Calculated properties

| formula | symmetry | functional | result |
|---|---|---|---|
| Y4CdMo3O16 | P2/c | DFT-r2SCAN | conventional cell volume 610.1 Å³; number of atoms in the cell 48 |
| SrCeI4 | C2/c | DFT-r2SCAN | conventional cell volume 962.6 Å³; number of atoms in the cell 24; volume per atom 40.11 Å³ |